{"compound": "Fe4NiAl3", "space_group": "Cmmm, No. 65", "method": "HSE06", "calculated electronic band gap [eV]": 0.00}
{"compound": "SrSnAs", "space_group": "Cmcm, No. 63", "method": "r2SCAN", "remark": "doubtful: it includes the strain energy of another functional's geometry", "heat of formation [eV per atom]": -0.69}